Computed values

When ILaSe (R-3m, No. 166) is calculated with r2SCAN+D3, the unit cell volume (hexagonal axes, Z = 6) is 677.0 Å³ and the volume per atom is 37.61 Å³.
We ran r²SCAN on KZnAs (P4/nmm) and found that its unit cell volume (Z = 2) is 145.1 Å³.
When Pt2SiY (Pnma, No. 62) is calculated with GGA-PBEsol, the unit cell volume is 273.2 Å³, the number of atoms in the cell is 16 and the volume per atom is 17.08 Å³.
We ran GGA-PBE on MnFe2Pd3 (P2/m) and found that its unit cell volume is 85.51 Å³ and its number of formula units Z is 1.
We ran r²SCAN on BIr3Mg (Pm-3m, No. 221) and found that its unit cell volume (5 atoms) is 68.30 Å³.
We ran MACE-MPA-0 (machine-learned potential) on Ag3AuPd4Pt (Imm2, No. 44) and found that its unit cell volume is 297.4 Å³ and its number of atoms in the cell is 18.
When GeSeSnTe (R3m, No. 160) is calculated with mBEEF, the unit cell volume (hexagonal axes) is 326.9 Å³ and the number of atoms in the cell is 12.
When Ti3Co2 (P4/mmm) is calculated with r²SCAN, the unit cell volume is 140.6 Å³ and the number of formula units Z is 2.
We ran r²SCAN on Li2MgTiO4 (I4/mmm) and found that its unit cell volume (16 atoms) is 137.1 Å³.
We ran r2SCAN+U on Li4Nb2Ni3O16Pb3 (Cm, No. 8) and found that its unit cell volume is 651.3 Å³ and its number of atoms in the cell is 56.
When Bi2CaSe4 (P2/m, No. 10) is calculated with HSE, the unit cell volume is 208.5 Å³ and the number of formula units Z is 1.
We ran r²SCAN on AsNbO5 (P4/n, No. 85) and found that its unit cell volume (14 atoms) is 176.3 Å³.
When AlAsBr7Cs (P3m1, No. 156) is calculated with r2SCAN+rVV10, the unit cell volume (Z = 1) is 344.2 Å³.
We ran GGA-PBEsol on chalcopyrite CdP2Si and found that its unit cell volume is 334.5 Å³ and its number of formula units Z is 4.
We ran BLYP on K2AgRhF6 (Fm-3m) and found that its unit cell volume is 689.5 Å³, its number of atoms in the cell is 40 and its volume per atom is 17.24 Å³.
When S3TeW2 (C2/m, No. 12) is calculated with r2SCAN+D3(BJ), the unit cell volume (24 atoms) is 474.7 Å³.
When CaMg (Pm-3m, No. 221) is calculated with HSE, the unit cell volume (Z = 1) is 63.52 Å³ and the volume per atom is 31.76 Å³.
When BiRb3Se4 (I-43m, No. 217) is calculated with HSE, the unit cell volume (16 atoms) is 603.8 Å³.
We ran BEEF-vdW on TiCo4Ge3 (I4/mmm) and found that its unit cell volume (Z = 2) is 201.4 Å³ and its volume per atom is 12.58 Å³.
When Pt3Au (P4/mmm) is calculated with rev-vdW-DF2, the unit cell volume is 63.52 Å³, the number of atoms in the cell is 4 and the volume per atom is 15.88 Å³.
When TiS2 (P63mc) is calculated with vdW-DF3-opt2, the unit cell volume is 114.7 Å³ and the number of atoms in the cell is 6.
We ran HSE on B-type O3Sc2 and found that its unit cell volume is 330.9 Å³, its number of formula units Z is 6 and its volume per atom is 11.03 Å³.
We ran r2SCAN+U on VO (Cmcm) and found that its unit cell volume (Z = 12) is 240.5 Å³.
When AsGa3In3P3Sb2 (Cm, No. 8) is calculated with GGA-PBEsol, the unit cell volume (24 atoms) is 617.3 Å³.